DFT results

r2SCAN predicts that orthorhombic Pt₅NiHf₂ in Pbam has an ε2^inter(0.5 eV) of 0.75, an ε2^inter(0.75 eV) of 1.9, an ε2^inter(1 eV) of 6.2, an ε2^inter(1.25 eV) of 18, an ε2^inter(1.5 eV) of 30 and an ε2^inter(2 eV) of 35.
r2SCAN gives BeCrN2 in R3m an E_f of -0.8 eV/atom.
revTPSS gives CaTi2O4-type magnesium chromite a shear modulus of a randomly oriented polycrystal of 99.8 GPa, an E (polycrystalline average) of 256 GPa, a Poisson's ratio of a randomly oriented polycrystal of 0.283, an elastic stiffness c11 of 352 GPa, an elastic stiffness c12 of 133 GPa and an elastic stiffness c13 of 82.8 GPa.
PET-OMat-S (machine-learned potential) gives rhombohedral Sc₂MgSiO₆ in R-3 a G_Hill of 86.80 GPa, a VRH-averaged elastic modulus E of 215.7 GPa, an elastic stiffness c11 of 317.6 GPa, an elastic stiffness c12 of 121.5 GPa, an elastic stiffness c13 of 45.89 GPa and an elastic stiffness c33 of 231.1 GPa.